Calculated properties

At the HSE06+BSE level, cubic AlNbO4 (aluminum niobate) (space group F-43m, No. 216) (at 4 GPa) (remark: doubtful: the reference from which the result counts may be unsound) shows a binding energy of the lowest direct exciton of 2.801 eV.

According to HSE06, hexagonal NaZnP (space group P63/mmc, No. 194) has a calculated band gap of 1.85 eV.